Calculated properties

When tetragonal AlPd12Zr3 (#123) is calculated with DFT (r2SCAN), the C_abs/V of a small sphere in water (400–700 nm) is 8.8 μm²/μm³ and the C_abs/V of a small sphere in water (700–1350 nm) is 2.0 μm²/μm³.
We ran hybrid DFT (HSE06) on tetragonal CoFePt2 (#119) (remark: not the ground state) and found that its computed band-gap energy is 0.0 eV.